Computed values

DFT (r2SCAN) predicts that hexagonal MgNi3Sn2 [P6/mmm] has a g(E_F) of 0.65 per eV per atom.
DFT (r2SCAN) predicts that 119Sn Mössbauer spectroscopy of trigonal Cl6KNpSn [P-31c] has an isomeric shift of Sn referred to CaSnO3 or SnO2 of 4.39 mm/s, a tin quadrupole splitting Δ of -0.18 mm/s, an electric field gradient V_zz at Sn of 2.22 ×10²¹ V/m² and a Sn quadrupolar asymmetry parameter η_Q of 0.00.
DFT (r2SCAN) gives triclinic AlMo8NiTi2 [P-1] a mass per unit volume of 8.617 g/cm^3, an average nearest-neighbor distance ⟨d_NN⟩ of 2.624 angstrom, an a of 5.053 angstrom, a b-axis lattice constant of 6.372 angstrom, a length of lattice vector c of 6.846 angstrom and a mean distance d_avg of the 14 nearest atoms from the Ti site of 2.902 angstrom.
DFT (r2SCAN) predicts that NaSrAlF6 [Pna21] has a valence-band separation E_v1 − E_v2 of 0.00 eV.
rMS-RPBEl predicts that tetragonal CoSi2WZr [I-4m2] (ε_biax = -1.5% in the (001) plane) has a theoretical electronic band gap of 0.00 eV.
DFT (r2SCAN) predicts that SmAlO3 [Pnma] (at 600 K) has a 3rd-order/2nd-order force ratio in percent for thermal displacements with classical statistics of 16, a percent 4-phonon contribution to τ⁻¹ of heat-carrying phonons of 11 and a 100 × κ_C/(κ_P + κ_C) of 21.
r2SCAN+rVV10 with HSE06 band edges predicts that Fm-3m Au(100) on I41/amd In2S3(001) (remark: this method failed a lab check: a barrier's change between two metals on one substrate) has a Schottky barrier height for electrons of 0.151 eV and a Schottky barrier height for holes of 1.78 eV.
MACE-MPA-0 (machine-learned potential) predicts that monoclinic Fe2Ni3Pt2 [C2/m] (remark: without LO-TO splitting) has a top zone-centre optical mode of 230 cm^-1.
hybrid DFT (HSE06) predicts that monoclinic C7H6FNO4 [C2/c] has a theoretical smallest direct band-gap energy E_g,dir of 4.88 eV and a theoretical electronic band gap E_g with SOC included of 4.82 eV.
DFT (r2SCAN) gives tetragonal AgGaSe4Zn2 [I-4] a ΔE vs. competing phases of 21 meV atom⁻¹.
HSE06 + spin-orbit coupling predicts that holes in tetragonal AgLaOS [P4/nmm] has a Seebeck coefficient α for a doping density of 1e+18/cm³ at 300 K of 540 uV/K, a Seebeck coefficient α for a doping density of 1e+19/cm³ at 300 K of 346 uV/K, a Seebeck coefficient α for a doping density of 1e+20/cm³ at 300 K of 172 uV/K and a Seebeck coefficient α for a doping density of 1e+21/cm³ at 300 K of 51 uV/K.
r2SCAN+rVV10 gives P63/mmc BaAgP(10-10)/P4/nmm AcOBr(001) a W_sep of 0.42 J m-2, a shortest film–substrate distance of 2.84 angstrom and an interface dipole (ID) of 0.25 eV.
r2SCAN+rVV10 gives orthorhombic Se4TeTi [Imma] a K_0 of 38 GPa.
r2SCAN+rVV10 shifted to the HSE06 gap predicts that tetragonal Ag4Te4Ti [I-42m] has a theoretical optical absorption onset relative to E_g of 0.39 eV, a threshold energy for direct absorption of 10 per micrometer of 2.07 eV, an absorption coefficient at 589 nm from direct transitions of 12 per μm and an ideal solar conversion efficiency of a 0.5 micron thick PV cell without phonon-assisted absorption of 19.1 %.
DFT (r2SCAN) gives orthorhombic AlGeW [Fdd2] (remark: metallic, and in good metals electrons carry most of the heat) a ratio of bulk to shear moduli (K/G) of 1.73, a longitudinal sound velocity of 5.65 km s⁻¹, a transverse sound velocity of 3.22 km s⁻¹, an average sound speed v_avg of 3.58 km s⁻¹, a Θ_D of 433 K and a κ_min of 1.1 W/m-K.
DFT (r2SCAN) gives trigonal Ge12PbSi3 [P3m1] a lowest zone-center optical phonon frequency (negative if imaginary) of 25.94 cm^-1.
DFT (PBEsol) predicts that a neutral O vacancy (4-fold site) in tetragonal BaO6Ti4 [P4/mmm] (vs. pure elements, 33 atoms/cell) has an E_f of 6.76 eV.
DFT (r2SCAN) predicts that orthorhombic InNTi3 [Pmmm] has a density of states within about 0.2 eV of the Fermi energy of 0.650 states/eV per atom, a direction-averaged ω_p of 2.986 eV and a bulk resistivity × MFP, directional mean of 16.32 10⁻¹⁶ Ω m².
r2SCAN+rVV10 gives tetragonal BiSc4Te3 [I4/mmm] an interband ε_2 averaged over 800–2500 nm of 5.1.
DFT (r2SCAN) gives Cs2TiF6 [P-3m1] an absolute value of eQV_zz/h at the titanium nucleus of 6.85 MHz, a highest-frequency Ti NQR line of 1.47 MHz, an electric field gradient V_zz at F of 4.54 ×10²¹ V/m² and a F quadrupolar asymmetry parameter η_Q of 0.14.
DFT (r2SCAN) predicts that Na3Mg2TaO6 [C2/m] has a formation energy relative to the convex hull of 7 meV atom⁻¹, a cohesive energy of the solid of 5.30 eV/atom, a mass per unit volume of 5.00 g/cm^3 and a ΔH_f (incl. SOC) of -2.664 eV/atom.
DFT (PBEsol) gives SbRh3 [Pm-3m] (-1.2% biaxial strain in the (001) plane) a density of states within about 0.2 eV of the Fermi energy of 0.596 states/eV per atom, an avg. Fermi velocity v_F of 3.242 10⁵ m/s, a strain-induced change in total energy of 4.934 meV atom⁻¹ and a mean biaxial stress (tension positive) of -4.334 GPa.
HISS predicts that orthorhombic BaCo2S3 [Cmcm] (remark: doubtful: the run may have ended in a false, metastable or unconverged electronic or spin state) has a largest on-site spin moment of 2.359 μB.
DFT (PBEsol) gives orthorhombic MgZr3 [Pmm2] a room-temperature resistivity of 110.0 uOhm cm.